- La3Mg2Pd3 (P63/mcm): r2SCAN convex hull distance ΔE_hull 48 meV per atom, energy of cohesion 4.10 eV per atom, DOS at the Fermi level 0.76 per eV per atom, unrenormalised electronic heat capacity coefficient 14.32 mJ/(mol K²), D_calc 6.69 g cm⁻³
- Ti2Pt9Al (P4/mmm): r2SCAN convex hull distance ΔE_hull 0.0 meV per atom, energy of cohesion 6.22 eV per atom, DOS at the Fermi level 0.35 per eV per atom, unrenormalised electronic heat capacity coefficient 10.1 mJ/(mol K²), D_calc 17.39 g cm⁻³, ΔEf with SOC -0.856 eV per atom
- Ca8Ga2Al (Immm): r2SCAN convex hull distance ΔE_hull 74 meV per atom, energy of cohesion 2.58 eV per atom, DOS at the Fermi level 0.31 per eV per atom, unrenormalised electronic heat capacity coefficient 7.9 mJ/(mol K²), D_calc 2.41 g cm⁻³
- MnRh14Cu (P4/mmm): r2SCAN convex hull distance ΔE_hull 34 meV per atom, energy of cohesion 5.24 eV per atom, DOS at the Fermi level 1.26 per eV per atom, unrenormalised electronic heat capacity coefficient 47.4 mJ/(mol K²), D_calc 11.87 g cm⁻³